First-principles data

Compound & Space group & Method & Result \\
\hline
Sn$_{2}$Pt$_{3}$Pd$_{5}$Zr$_{8}$Ge$_{2}$Si$_{4}$ & Cm, no. 8 & r2SCAN0 & unit cell volume 926.7 Å³; number of formula units Z 2 \\
cubic ZrBaO$_{3}$ & Pm$\bar{3}$m, no. 221 & PET-MAD-S 1.6 (machine-learned potential) & cell volume 74.21 Å³; number of formula units Z 1 \\
FeTeSe & P2$_{1}$3, no. 198 & r²SCAN & unit cell volume 266.4 Å³; number of atoms in the cell 12; volume per atom 22.20 Å³ \\
L12 PtCu$_{3}$ & - & revPBE & volume of the unit cell (4 atoms) 53.11 Å³; volume per atom 13.28 Å³ \\
GaAl$_{3}$Y$_{4}$O$_{12}$ & P$\bar{1}$, no. 2 & MACE-MPA-0+D3(BJ) (machine-learned potential) & cell volume (20 atoms) 210.2 Å³; volume per atom 10.51 Å³ \\
Al$_{2}$CaAs$_{2}$ & R$\bar{3}$m, no. 166 & PET-OMAD-S (machine-learned potential) & volume of the unit cell (hexagonal axes) 343.5 Å³; number of atoms in the cell 15 \\
ZnCd$_{2}$S$_{2}$Te & P3m1, no. 156 & r2SCAN+D3(BJ) & volume of the unit cell (6 atoms) 155.7 Å³ \\
HfMnSb$_{2}$ & P$\bar{3}$m1, no. 164 & r²SCAN & volume of the unit cell (4 atoms) 93.67 Å³; volume per atom 23.42 Å³ \\
TbAgTe2 & P-421m & MACE-MPA-0+D3(BJ) (machine-learned potential) & unit cell volume 225.9 Å³; number of formula units Z 2 \\
Y4Cu33 & P-3m1 & r²SCAN & volume of the conventional unit cell (Z = 1) 495.8 Å³ \\
NbTaO$_{5}$ & P2/m, no. 10 & r²SCAN & conventional cell volume 241.3 Å³; number of atoms in the cell 14; volume per atom 17.24 Å³ \\
TiSi2-type Al$_{2}$Ru & - & GGA-PBEsol & unit-cell volume 330.3 Å³; number of formula units Z 8 \\